DFT results

* SrSbPO6 (P312): LAK cell volume (9 atoms) 115.4 Å³, volume per atom 12.82 Å³
* Au7Cu (I4/mmm): EAM (force field) cell volume 261.6 Å³, number of formula units Z 2
* ZrSn2GeO8 (Cmm2): DFT (PBE) cell volume 289.0 Å³, number of atoms in the cell 24, volume per atom 12.04 Å³
* Mg2SiGeP4 (I-4): PET-OMat-S (machine-learned potential) cell volume 350.3 Å³, number of formula units Z 2
* SmTiVFe10 (Imm2): DFT (PBE) cell volume 344.5 Å³, number of atoms in the cell 26
* Cs2SnCl3Br (I4mm): MACE-MPA-0 (machine-learned potential) cell volume 572.3 Å³, number of formula units Z 2
* chalcopyrite CuFeS2: rev-vdW-DF2 cell volume (16 atoms) 281.6 Å³
* LaAl2Ge2 (P-3m1): r2SCAN meta-GGA cell volume (5 atoms) 112.4 Å³, volume per atom 22.49 Å³
* PtFe (Pm-3m): RPBE (remark: not the ground state) cell volume 29.42 Å³, number of atoms in the cell 2
* V14Ge7C8 (P-6m2): r2SCAN meta-GGA cell volume (29 atoms) 336.1 Å³, volume per atom 11.59 Å³
* Ge3SiTe4 (Pmn21): r2SCAN+rVV10 cell volume 419.2 Å³, number of formula units Z 2
* YPd2Sn (P63/mmc): DFT (PBEsol) cell volume 157.0 Å³, number of formula units Z 2
* PbGe3 (C2/m): HSE06 hybrid DFT cell volume (16 atoms) 433.8 Å³
* Nb2CO (P-6m2): SevenNet-0 (machine-learned potential) cell volume 45.78 Å³, number of formula units Z 1
* InSnBSe5 (P3): r2SCAN+rVV10 cell volume (48 atoms) 1144 Å³, volume per atom 23.84 Å³
* MgTa2O6 (P-31m): PBE0 cell volume 105.5 Å³, number of atoms in the cell 9
* Ni3VO5 (P-1): r2SCAN+U cell volume (72 atoms) 717.1 Å³, volume per atom 9.960 Å³
* CaCuZnAl (R3m): r2SCAN meta-GGA cell volume (hexagonal axes, Z = 3) 240.6 Å³
* TiTaNbCo (F-43m): TM cell volume (Z = 4) 243.2 Å³
* 6R-CaGe2 (R-3m): r2SCAN+rVV10 cell volume (hexagonal axes, 18 atoms) 416.0 Å³, volume per atom 23.11 Å³
* Hf4ZnSi (I422): DFT (PBE) cell volume (12 atoms) 230.2 Å³
* La2NP (P4/nmm): DFT (PBEsol) cell volume (Z = 2) 186.2 Å³
* orthorhombic PdS2: rev-vdW-DF2 cell volume (12 atoms) 229.8 Å³
* NaF5 (I41/amd): revTPSS cell volume 322.7 Å³, number of formula units Z 4